With DFT-PBEsol, we obtain for rhombohedral HgPbO$_2$ (space group R$\bar{3}$m) (keeping the BaHgO$_2$ lattice) a lowest zone-centre optic mode frequency (negative when imaginary) of -49.97 cm-1.

Calculations on tetragonal W$_2$Mo (space group I4/mmm) with DFT-r2SCAN yield a lowest zone-centre optic mode frequency (negative when imaginary) of 149.3 cm-1.

With PET-MAD-S 1.6 (machine-learned potential), we obtain for CdMg2Bi2 (space group P-3m1) a lowest zone-centre optic mode frequency (negative when imaginary) of 52.22 cm-1.

Calculations on monoclinic In$_2$B$_2$PSbAs$_2$ (space group C2) with DFT-PBE yield a lowest zone-centre optic mode frequency (negative when imaginary) of 71.20 cm-1.

With PET-OMAD-S (machine-learned potential), we obtain for rhombohedral InScN$_2$ (space group R$\bar{3}$m) a lowest zone-centre optic mode frequency (negative when imaginary) of 145.9 cm-1, an orientation-averaged phonon thermal conductivity at 300 K of 10.85 W/m·K, a 300 K lattice thermal conductivity (LTC) transverse to the c axis of 11.87 W/m·K, a phonon thermal conductivity along the c-axis at 300 K of 8.819 W/m·K and a Tr(κ$_L$)/3 at 300 K with zero isotopic mass variance of 10.86 W/m·K.

With DFT-PBEsol, we obtain for trigonal Zr$_2$CB (space group P$\bar{3}$m1) a lowest zone-centre optic mode frequency (negative when imaginary) of 217.7 cm-1.

With PET-OMAD-S (machine-learned potential), we obtain for fluorite-type nickel disilicide (under 6 GPa) a lowest zone-centre optic mode frequency (negative when imaginary) of 338.3 cm-1.

Calculations on AlB2-type scandium diboride ((10$\bar{1}$0) plane strained biaxially by +0.8%) with CHGNet 0.3.0 (machine-learned potential) yield a lowest zone-centre optic mode frequency (negative when imaginary) of 286.9 cm-1.

Calculations on Ru4GeSi (space group P-6m2) with PET-OMat-S (machine-learned potential) yield a lowest zone-centre optic mode frequency (negative when imaginary) of -128.7 cm-1.

Calculations on CrB-type nickel monoboride with PET-MAD-S 1.6 (machine-learned potential) yield a lowest zone-centre optic mode frequency (negative when imaginary) of 188.1 cm-1.

Calculations on tetragonal Nb$_4$CN$_2$ (space group I4/mmm) with PET-MAD-S 1.6 (machine-learned potential) yield a lowest zone-centre optic mode frequency (negative when imaginary) of 68.09 cm-1.

Calculations on corundum-type In2O3 (space group R-3c) with DFT-r2SCAN yield a lowest zone-centre optic mode frequency (negative when imaginary) of 127.7 cm-1, a mean clamped-ion dielectric constant of 4.472 and a directionally averaged long-wavelength refractive index of 2.115. Measurements on In2O3 (Ia-3) find an electronic permittivity of 3.95. Measurements on In2O3 (cubic, Tl2O3 type, Ia-3) find a refractive index of 2.08 (at 589.3 nm).

Calculations on RhCo (space group P-6m2) (+1% biaxial strain in the (0001) plane) with DFT-PBEsol yield a lowest zone-centre optic mode frequency (negative when imaginary) of 161.0 cm-1.

With DFT-PBE, we obtain for zinc-blende ZnSe (+2% equibiaxial strain in (111), other strain components zero) a lowest zone-centre optic mode frequency (negative when imaginary) of 179.3 cm-1.

Calculations on hexagonal cadmium(II) selenide with DFT (LDA) yield a lowest zone-centre optic mode frequency (negative when imaginary) of 32.79 cm-1.

With DFT-PBEsol, we obtain for hexagonal dilithium peroxide (space group P6$_3$/mmc) (under 4.5 GPa) a lowest zone-centre optic mode frequency (negative when imaginary) of 147.8 cm-1, an orientation-averaged phonon thermal conductivity at 300 K of 9.007 W/m·K, a 300 K lattice thermal conductivity (LTC) transverse to the c axis of 10.08 W/m·K, a phonon thermal conductivity along the c-axis at 300 K of 6.862 W/m·K and a Tr(κ$_L$)/3 at 300 K with zero isotopic mass variance of 9.110 W/m·K.